Tl2GaAl2N5 [I-4m2]; DFT-r2SCAN; unit cell volume (Z = 2) 262.4 Å³; volume per atom 13.12 Å³
discandium trisulfide [R-3c, No. 167]; DFT-r2SCAN; conventional cell volume (hexagonal axes) 635.4 Å³; number of atoms in the cell 30; volume per atom 21.18 Å³
calcium silicon nitride [I-42d, No. 122]; LAK; volume of the conventional unit cell (16 atoms) 194.2 Å³; volume per atom 12.14 Å³
AgAuAl [Cmcm, No. 63]; PET-OMat-S (machine-learned potential); conventional cell volume (Z = 4) 201.2 Å³
W<sub>2</sub>GaC [P6<sub>3</sub>/mmc, No. 194]; SevenNet-0 (machine-learned potential); volume of the conventional unit cell 107.5 Å³; number of formula units Z 2
RbLaO<sub>2</sub> [P6<sub>3</sub>/mmc, No. 194]; DFT-r2SCAN; cell volume V 158.0 Å³; number of formula units Z 2
RbRh(SO<sub>4</sub>)<sub>2</sub> [C2/m, No. 12]; DFT-r2SCAN; cell volume (24 atoms) 339.1 Å³
BiZnInF<sub>6</sub> [P312, No. 149]; DFT-r2SCAN; cell volume 166.0 Å³; number of formula units Z 1
CaCu2O3 [Pmmn]; DFT-PBEsol; conventional cell volume (Z = 2) 141.2 Å³
InScO<sub>3</sub> [C2/m, No. 12]; DFT-PBEsol; cell volume (20 atoms) 252.0 Å³
L12 LaPd3 [Pm-3m]; vdW-DF-cx; cell volume V 72.04 Å³; number of formula units Z 1
Sn<sub>4</sub>HfZr<sub>3</sub>S<sub>12</sub> [Pm, No. 6]; DFT-HSE06; cell volume V 503.1 Å³; number of formula units Z 1
Au [Fm-3m]; EAM (force field); cell volume 67.42 Å³; number of atoms in the cell 4
NaAlSe<sub>2</sub> [Fdd2, No. 43]; r²SCAN+rVV10; unit-cell volume 798.1 Å³; number of formula units Z 8; volume per atom 24.94 Å³
zinc-blende SiGe; rev-vdW-DF2; unit cell volume 175.7 Å³; number of atoms in the cell 8
YMgSn [P4/nmm, No. 129]; DFT-PBE; unit-cell volume (Z = 2) 154.5 Å³
Ba<sub>2</sub>MnTeO<sub>6</sub> [Fm-3m, No. 225]; DFT-PBEsol (remark: not the ground state); cell volume V (40 atoms) 544.4 Å³
Ni6Ge2Si [P-6]; SOGGA; cell volume (Z = 1) 100.4 Å³
NbSiAs [Cmcm, No. 63]; DFT-PBE; cell volume (Z = 4) 212.9 Å³
Mg<sub>2</sub>CdZnS<sub>4</sub> [Cm, No. 8]; DFT-PBEsol; conventional cell volume 1062 Å³; number of atoms in the cell 48
CaNiSiN [P4/nmm, No. 129]; DFT-r2SCAN; conventional cell volume (Z = 2) 111.3 Å³; volume per atom 13.91 Å³
Cu<sub>9</sub>Cd<sub>3</sub>GeSb<sub>3</sub>Se<sub>13</sub> [R3, No. 146]; DFT-r2SCAN; unit cell volume (hexagonal axes, 87 atoms) 1997 Å³; volume per atom 22.95 Å³
Zr<sub>4</sub>C<sub>2</sub>NO [Cmmm, No. 65]; DFT-PBEsol; conventional cell volume (Z = 2) 196.1 Å³; volume per atom 12.26 Å³
Li<sub>3</sub>Fe<sub>2</sub>InO<sub>6</sub> [C2/m, No. 12]; r²SCAN+U; cell volume V 234.2 Å³; number of formula units Z 2